Simulation summary

orthorhombic ZnGaON (Pca21, #29), at 600 K by r²SCAN → median free path (heat carriers) 120 nm, median speed (heat carriers) 3.2 km/s, median lifetime (heat carriers) 30 ps
orthorhombic Ba2LaAlS5 (Cmc21, #36), at 600 K by r2SCAN+rVV10 → median free path (heat carriers) 11 nm, median speed (heat carriers) 2.0 km/s, median lifetime (heat carriers) 5.1 ps
monoclinic RbVP2S7 (C2, #5), at 300 K by r2SCAN+rVV10 → median free path (heat carriers) 3.8 nm, median speed (heat carriers) 1.5 km/s, median lifetime (heat carriers) 2.5 ps
Mg2GeS4 (I-42m), at 300 K by r²SCAN → median free path (heat carriers) 45 nm, median speed (heat carriers) 2.5 km/s, median lifetime (heat carriers) 17 ps
orthorhombic Ba2MnZrSe5 (Cmc21, #36), at 300 K by r2SCAN+rVV10 → median free path (heat carriers) 19 nm, median speed (heat carriers) 1.7 km/s, median lifetime (heat carriers) 9.8 ps
vacancy-ordered double perovskite cesium chloroplatinate, at 300 K by r2SCAN+rVV10 → median free path (heat carriers) 14 nm, median speed (heat carriers) 1.4 km/s, median lifetime (heat carriers) 8.7 ps
monoclinic Zn2Mn3O8 (C2/m, #12), at 600 K by r2SCAN+U → median free path (heat carriers) 31 nm, median speed (heat carriers) 4.1 km/s, median lifetime (heat carriers) 6.6 ps
1T-platinum ditelluride, at 600 K by r2SCAN+rVV10 → median free path (heat carriers) 21 nm, median speed (heat carriers) 1.9 km/s, median lifetime (heat carriers) 9.9 ps
orthorhombic aluminum titanate (Al2TiO5) (Cmc21, #36), at 300 K by r²SCAN → median free path (heat carriers) 81 nm, median speed (heat carriers) 4.6 km/s, median lifetime (heat carriers) 18 ps
orthorhombic WOF3 (P212121, #19), at 600 K by r2SCAN+U → median free path (heat carriers) 6.3 nm, median speed (heat carriers) 1.9 km/s, median lifetime (heat carriers) 3.6 ps
trigonal Ba3Se2S (P-3m1, #164), at 300 K by r2SCAN+rVV10 → median free path (heat carriers) 32 nm, median speed (heat carriers) 1.8 km/s, median lifetime (heat carriers) 17 ps
chalcopyrite LiInSe2 (I-42d), at 300 K by r2SCAN+rVV10 → median free path (heat carriers) 100 nm, median speed (heat carriers) 1.7 km/s, median lifetime (heat carriers) 57 ps
hexagonal Gd2O2S (P-3m1), at 600 K by r²SCAN → median free path (heat carriers) 29 nm, median speed (heat carriers) 2.6 km/s, median lifetime (heat carriers) 11 ps
CoTi2O2(PO4)2 (P21/c), at 300 K by r2SCAN+U → median free path (heat carriers) 25 nm, median speed (heat carriers) 3.5 km/s, median lifetime (heat carriers) 6.6 ps
tetragonal CrRhGeO6 (P42nm, #102), at 300 K by r2SCAN+U → median free path (heat carriers) 120 nm, median speed (heat carriers) 4.3 km/s, median lifetime (heat carriers) 20 ps
Ba2HoRuO6 (Fm-3m), at 600 K by r²SCAN → median free path (heat carriers) 6.7 nm, median speed (heat carriers) 2.8 km/s, median lifetime (heat carriers) 3.4 ps